Calculated properties

A (0001)-oriented surface of Ca₅As₃ (calcium arsenide) in P6₃/mcm (terminated by a half-occupied layer of Ca, with Ca₃As₃ beneath) was studied in r2SCAN+rVV10, where its surface energy equals 0.75 J/m².
the Ti-Cr-Pt compound Ti₂CrPt in P4/mmm was studied in DFT (r2SCAN), where its formation energy equals -0.54 eV per atom.
Within r2SCAN+rVV10, CaI₂N₂ in C2/m is found to have a hole density of states mass of 3.2 m_e, an effective density of valence states at 300 K of 1.4e+20 per cm³ and a distance to the next valence band of 0.00 eV.
Within r2SCAN+U, BiMnOsO₆ (bismuth manganese osmium oxide) in P4₂nm is found to have a sizes of spin moments (with spin-orbit coupling, Mn) of 4.06 μB, a sizes of spin moments (with spin-orbit coupling, Os) of 0.43 μB and a net spin moment (with spin-orbit coupling) of 0.86 μB per formula unit.
an Al₂GaIr₂NiTi₃(131) slab in Amm2 (NiAl-terminated, with TiGaAl beneath and, on the other side, terminated by 2 Ir, with 2 Ti beneath) was studied in DFT (r2SCAN), where its mean surface energy equals 2.10 J/m² and its mean tensile surface stress averaged over directions equals 1.8 N/m.
A neutral C vacancy (site 3 of 5) in Ta3TiVC5 in R3m (40-atom cell, from the pure elements) was studied in DFT (r2SCAN), where its formation energy equals 1.07 eV.
Cs₂In₂Br₅ (cesium indium bromide) in Ima2 was studied in r2SCAN+rVV10, where its field gradient Vzz (Cs) equals -2.61 ×10²¹ V/m², its field gradient's asymmetry (Cs) equals 0.80, its quadrupole coupling size (Cs) equals 0.216 MHz and its highest NQR line (Cs) equals 0.043 MHz.
Within PBE0, scheelite-type barium molybdate is found to have a calculated least direct gap of 6.50 eV and a density of 4.89 g/cm³. Experiment gives it an optical gap of 4.47 eV (scheelite, powder, ball-milled 30 min at 850 rpm, crystallite size 27 nm, UV-Vis absorption) and a density of 4.975 g/cm³ (scheelite).
Within an optimally tuned hybrid with spin-orbit coupling, GeO₄Ti in Cmmm is found to have a calculated band gap of 3.32 eV.
LiBa₂Fe₂N₃ (lithium barium iron nitride) in C2/c was studied in DFT (r2SCAN), where its rms displacement along one axis at 0 K (Li) equals 0.086 Å, its rms displacement along one axis at 0 K (Ba) equals 0.038 Å, its rms displacement along one axis at 0 K (Fe) equals 0.042 Å and its rms displacement along one axis at 0 K (N) equals 0.062 Å.
Within DFT (r2SCAN), La₂CoPtN (lanthanum cobalt platinum nitride) in P4/mmm is found to have a field gradient Vzz (La) of -23.9 ×10²¹ V/m², a field gradient's asymmetry (La) of 0.20, a quadrupole coupling size (La) of 119 MHz, a highest NQR line (La) of 25.4 MHz, a field gradient Vzz (Co) of -8.87 ×10²¹ V/m² and a field gradient's asymmetry (Co) of 0.09.
In2CaGe in Fm-3m was studied in hybrid DFT (HSE06), where its lowest optical phonon at the zone centre (negative if imaginary) equals 80.00 cm⁻¹.
Within hybrid DFT (HSE06), ordered MoTaS₁.₅Te₂.₅ in P3m1 is found to have a magnetic moment of 0.13 μB per atom.
a F₂INaO₂(010) slab in Cmcm (terminated by 2 O, with IF₂ beneath, from the bulk band edges) was studied in DFT (r2SCAN), where its surface electron affinity equals 3.31 eV.
Nb6FeRu5 in C2/m was studied in DFT (r2SCAN), where its formation energy equals -0.21 eV per atom.
Within r2SCAN+rVV10, In₂Sn₃Br₈ (indium tin bromide) in C2/m is found to have an energy above hull of 72 meV/atom, a cohesive energy of 2.86 eV/atom, a density of 4.40 g/cm³ and a formation energy with spin-orbit coupling of -0.729 eV/atom.
Within DFT (r2SCAN), the Zr-Mo-Bi compound Zr₁₀MoBi₅ in I422 is found to have a resistivity times mean free path along worst axis of 49.7 ×10⁻¹⁶ Ω m².
Within hybrid DFT (HSE06), Na₂S₄O₆·2H₂O in C2 is found to have a calculated least direct gap of 4.94 eV and a calculated band gap with spin-orbit coupling of 4.94 eV.
Within r2SCAN+rVV10, the TiSi₂(001) [Fddd]/hexagonal Ba₄Ta₂O₉(0001) interface (remark: this method failed a lab check: work of separation) is found to have a work of separation of 0.24 J/m².
Within DFT (r2SCAN), the Y-Pd-Au compound Y₂Pd₃Au₂ in C2/m (remark: metallic, and in good metals electrons carry most of the heat) is found to have a bulk over shear modulus of 2.91, a longitudinal sound speed of 3.88 km/s, a transverse sound speed of 1.88 km/s, a mean sound speed of 2.12 km/s, a Debye temperature of 237 K and a minimum lattice thermal conductivity of 0.60 W/(m K).
Within MS1, B₃InN₄ in Cm is found to have a formation energy of -0.66 eV per atom.
B₂Li₃O₆Sc in P2₁/c was studied in DFT (r2SCAN), where its formation energy equals -2.79 eV per atom.
Within DFT (r2SCAN), YSc₅N₆ (yttrium scandium nitride) in C2/m is found to have an energy above hull of 39 meV/atom, a cohesive energy of 6.52 eV/atom and a density of 4.61 g/cm³.
Within DFT (r2SCAN), iron rhodium in R3̄m is found to have a density of 10.08 g/cm³, an energy above competing phases of 154 meV/atom, a cohesive energy of 5.13 eV/atom and a states at Fermi level of 0.80 per eV per atom.